Rh(001) on ZrN(110) (rock salt structure)
functional: r2SCAN+rVV10
work of separation: 4.46 J/m²
work of adhesion (at most twice the metal's surface energy): 4.46 J/m²
contact angle: 63 degrees
spacing: 1.98 Å

zinc (0001) coating on molybdenum disilicide (001) (molybdenum disilicide type)
functional: r2SCAN+rVV10
work of separation: 1.79 J/m²
work of adhesion (at most twice the metal's surface energy): 1.15 J/m²
contact angle: 0 degrees
spacing: 2.02 Å

R-3m Sb(01-15) on I4/mcm Co2B(110)
functional: r2SCAN+rVV10
work of separation: 3.10 J/m²
shortest distance across: 2.55 Å
contact potential: -0.63 eV

cubic lutetium monosulfide (100)/hexagonal Zr5Si3 (10-10) interface
functional: r2SCAN+rVV10
work of separation: 2.38 J/m²
shortest distance across: 2.58 Å
contact potential: -1.24 eV

I4/mmm Ba4Sb2O(001) on R-3c GaF3(10-14)
functional: r2SCAN+rVV10
work of separation: 0.60 J/m²
shortest distance across: 2.58 Å
interface dipole: -2.14 eV

tetragonal molybdenum dioxide (101)/half-Heusler HoNiSb (110) interface
functional: r2SCAN+rVV10
remark: this method failed a lab check: work of separation
work of separation: 1.91 J/m²

P-3m1 Ag2F(01-11) on P-3m1 CaMg2Sb2(0001)
functional: r2SCAN+rVV10
remark: this method failed a lab check: work of separation
work of separation: 1.43 J/m²

AgMg (110) coating on carbon (0001) (graphite structure)
functional: r2SCAN+rVV10
remark: this method failed its lab check
work of separation: 0.32 J/m²
work of adhesion (at most twice the metal's surface energy): 0.32 J/m²
contact angle: 135 degrees